First-principles data

[r²SCAN with spin–orbit coupling] ZnSb2 in P2_1/c, monoclinic (remark: The undoped crystal's own electrons and holes change the coefficient by 10 μV/K or more up to 10¹⁸ per cm³ at 600 K and up to 10¹⁹ at 900 K, and the second set's often at heavier doping and lower temperature too. Those values hang on the gap, and on giving electrons and holes the same relaxation time. r2SCAN usually makes a gap too narrow. HSE06 gives these bands a gap of 0.80 eV): thermopower S (undoped, T = 300 K) = -33 uV/K, thermopower S (undoped, T = 600 K) = 29 uV/K, thermopower S (undoped, T = 900 K) = 25 uV/K
[r²SCAN with HSE06 band edges] BiB2O4F in P3_2, trigonal, Be substituting for B (Be_B), Wyckoff 3a (0.02, 0.4, 0.45), at the chemical potential limit that most favors the defect (remark: further charges may be stable): formation energy (charge 0, Fermi level at VBM) = 1.52 eV, formation energy (charge -1, Fermi level at VBM) = 2.77 eV
[r2SCAN meta-GGA] Lu2ZnO4 in Fd-3m: average Bader charge of Lu = 2.13 e, average Bader charge of Zn = 1.34 e, average Bader charge of O = -1.40 e
[r2SCAN meta-GGA] BaRh2Cu3 in Cmcm, orthorhombic: average Bader charge of Ba = 1.27 e, average Bader charge of Rh = -0.54 e, average Bader charge of Cu = -0.06 e
[r2SCAN meta-GGA] Zn3P2S8 in P-4n2, tetragonal, (001) facet, terminated by a half layer of Zn over Zn and 2 S: mean E_surf = 0.43 J/m², energy of occupied surface states above the valence band maximum = 0.73 eV, lowest empty surface level below the bottom of the conduction band = 0.22 eV, mean tensile surface stress τ (in-plane average) = -0.2 N/m
[r²SCAN with spin–orbit coupling] Sr2InS4 in P-1: band gap E_g including spin-orbit coupling (r2SCAN) = 2.00 eV
[r²SCAN+rVV10] ScInTeSe in R3m: density of states at the Fermi energy including spin-orbit interaction = 0.03 per eV per atom
[r2SCAN meta-GGA] Ti4GaN2 in Cmcm: Tc with μ* = 0.10 = 0.20 K, Tc with μ* = 0.16 = 0.00 K
[HSE06 with spin–orbit coupling] AuSn2As3 in Cc, electrons: (S²σ/τ)_max at T = 900 K subject to abs(S) ≥ 100 μV/K = 49 ×10¹⁰ W/(m K² s)
[revPBE] full-Heusler Ru2VSi: a-axis lattice constant = 5.956 Å
[r²SCAN+rVV10] AgAuAl2Te4 in I-4: Ag-site V_zz = 2.17 ×10²¹ V/m², η_Q(Ag) = 0.00, Te-site V_zz = -18.1 ×10²¹ V/m², η_Q(Te) = 0.59
[r2SCAN meta-GGA] PdPt7Bi2As2 in I4/mmm, tetragonal: heat of formation = -0.25 eV/atom